Simulation summary

Nd2CuO4 (Cmce) | r2SCAN shifted to the HSE06 gap | na(589 nm): 2.30 | refractive index along the b axis at 589 nm: 2.07 | index of refraction along c at a wavelength of 589 nm: 2.37
tetragonal AsAuIn2S2 (I-4m2, no. 119) | PBEsol | volume per atom: 25.1 Å³/atom
tetragonal NiRu4V3 (I4/mmm, no. 139) | r2SCAN+SOC | magnetic polarization J (spin only): 0.07 T
monoclinic Pd3Pt7 (C2/m, no. 12) | r2SCAN | modulus of elasticity in shear: 60.1 GPa | Young's modulus: 166 GPa | lateral contraction ratio ν: 0.38 | ρ_calc: 18.5 g/cm^3 | bulk modulus B: 240 GPa
trigonal HfNbTe4 (P-3m1, no. 164) | r2SCAN+rVV10 | saturation magnetization: 0.035 T | DOS spin polarization at EF: -1 %
rhombohedral B2O6PtSr (R-3, no. 148) | HSE06 | theoretical direct band gap: 4.23 eV
monoclinic S4TaTi (P2/m, no. 10) | r2SCAN+rVV10 | ħω_p,a: 3.99 eV | intraband plasma frequency for b-axis polarisation: 4.52 eV | ωp,c: 1.24 eV | maximum plasma frequency over all directions: 4.52 eV
orthorhombic Ag2HgS2Se2Sn (Fmm2, no. 42), electron carriers | r2SCAN+SOC (remark: The undoped crystal's own electrons and holes change the coefficient by 10 μV/K or more up to 10¹⁸ per cm³ at 300 K, up to 10¹⁹ at 600 K and up to 10¹⁹ at 900 K, and the second set's often at heavier doping and lower temperature too. Those values hang on the gap, and on giving electrons and holes the same relaxation time. r2SCAN usually makes a gap too narrow. HSE06 gives these bands a gap of 0.59 eV) | peak thermoelectric power factor per relaxation time at 300 K for a thermopower magnitude of 100 μV/K or more: 0.54 ×10¹⁰ W/(m K² s)
monoclinic AlBiCl6 (P2_1/c, no. 14) | r2SCAN+rVV10 | theoretical direct band gap: 4.26 eV | theoretical SOC-corrected band gap: 3.47 eV
hexagonal CaINSr (P6_3mc, no. 186), Te substituting for I, 1 in 8 | PBEsol (remark: doubtful: the moment doesn't fit the electron count, so bands are partly filled on this k-mesh) | net μ_spin per cell: 0.556 Bohr magnetons | max. atomic spin moment ms: 0.204 Bohr magnetons
orthorhombic Mo4Rh5V (Pmmm, no. 47) | r2SCAN | bulk resistivity times mean free path along the axis where the product is largest: 9.39 ×10⁻¹⁶ Ω m²
monoclinic O12Ru2Y5 (100) (C2/m, no. 12), Y termination above Y and 2 O, from the bulk band edges | r2SCAN | VBM depth below vacuum: 3.55 eV
open-framework Si (Si24), (011) surface plane, Si termination above Si and Si, from the bulk band edges | HSE06 | surface electron affinity χ: 3.91 eV [experimental value: Si (diamond, Fd-3m): surface electron affinity = 4.05 eV (300 K)]
orthorhombic As3BaRh5 (Cmcm, no. 63) | r2SCAN | ε2^inter(0.5 eV): 57 | ε2^inter(0.75 eV): 42 | ε2^inter(1 eV): 31 | ε2^inter(1.25 eV): 27 | ε2^inter(1.5 eV): 28 | ε2^inter(2 eV): 23
MnPt(110) [P4/mmm]/La2Zr2O7(110) [Fd-3m] junction | r2SCAN+rVV10 (remark: this method failed a lab check: work of separation) | work of separation: 1.26 J/m^2
L21 FeRu2Sn | r2SCAN | D(EF): 0.47 per eV per atom